LDA predicts that a two-dimensional (2D) nanosheet of monoclinic BiSbS₃ (space group C2/m) (2 ML) has a cleavage energy of 0.3 J/m².
r2SCAN gives ThPt2Si2 (space group P4/nmm) a magnetic moment of 0.0 μB per atom.
PBEsol+DMFT at 600 K with a fixed double counting, paramagnetic gives cubic FeRh₂Zn (space group Fm3̄m) (double counting: fixed, kelvin: 600) a paramagnet's gap by DMFT of 0.0 eV, a paramagnet's largest lasting local moment along one axis by DMFT of 2.9 μB and a largest instantaneous local moment along one axis by DMFT of 3.08 μB.
r2SCAN+rVV10 gives trigonal NaScSe₂ (space group P3m1) a formation energy of -1.7 eV per atom.